Q: What does r2SCAN give for a (0 1 0) slab of BaCaGa4O8 (Imm2, orthorhombic) (BaCaO2 termination above Ga2O3, from the bulk band edges)?
A: The surface ionization energy is 5.26 eV.

Task: estimate the r2SCAN result for the (100) surface plane of wakefieldite-(Nd) (VNdO<sub>4</sub>) (remark: 4f levels left out).
Answer: surface ionization energy 7.39 eV

Q: What does r2SCAN give for alpha-UOF<sub>4</sub> (10-10) (O termination above a half layer of F and U, from the bulk band edges)?
A: The surface ionization energy is 9.41 eV.

Task: estimate the r2SCAN result for MgLaB<sub>3</sub>O<sub>7</sub> (010) (Cmme, #67) (a half layer of LaO termination above BO, from the bulk band edges).
Answer: surface ionization energy 5.18 eV

Q: What does HSE06 give for C<sub>16</sub>H<sub>6</sub>O<sub>8</sub>Zn<sub>2</sub> (110) (C2/c, #15) (O termination above O and H, from the bulk band edges)?
A: The surface ionization energy is 6.70 eV.

Task: estimate the r2SCAN result for Al<sub>2</sub>InN<sub>3</sub> (010) (Cmc2<sub>1</sub>, #36).
Answer: surface ionization energy 5.54 eV

Task: estimate the HSE06 result for Pd<sub>3</sub>CaBa<sub>2</sub>O<sub>6</sub> (111) (Fmmm, #69) (O termination above CaPdO, from the bulk band edges).
Answer: surface ionization energy 5.36 eV

Task: estimate the r2SCAN+rVV10 result for MgRb<sub>2</sub>HF<sub>3</sub> (100) (Immm, #71) (4.0 Å film).
Answer: surface ionization energy 4.60 eV

Q: What does HSE06 give for the (010) surface of SrYCuS3 (P21/m) (7.7 Å film)?
A: The surface ionization energy is 5.47 eV.

Task: estimate the PBEsol result for ZnHg<sub>2</sub>CdS<sub>4</sub> (11-20) (P3m1, #156) (10.1 Å film).
Answer: surface ionization energy 5.75 eV

Q: What does HSE06+D3(BJ) give for a sheet of W2Mo3S5Se5 (Cm) (2 layers) (remark: doubtful)?
A: The surface ionization energy is 5.75 eV.

Task: estimate the r2SCAN+SOC result for Al<sub>2</sub>InPSb<sub>2</sub> (11-20) (P3m1, #156) (8.5 Å film).
Answer: surface ionization energy 5.09 eV

Q: What does r2SCAN+rVV10 give for the (100) surface of AlNb4Te4Se4 (F-43m) (ending in Te2Se over Se, from the bulk band edges)?
A: The surface ionization energy is 5.34 eV.

Q: What does r2SCAN give for the (100) surface of Cs2H2SiP4O14 (P-1) (ending in HO2 over O, CsO3, Cs, 2 P, P, P and 4 O, from the bulk band edges)?
A: The surface ionization energy is 7.32 eV.

Q: What does PBEsol give for CrSbS<sub>3</sub> (001) (Pnma, #62) (6.3 Å film)?
A: The surface ionization energy is 4.76 eV.

Task: estimate the r2SCAN+rVV10 result for the (112) surface of Ca2SnS4 (Cmcm).
Answer: surface ionization energy 5.66 eV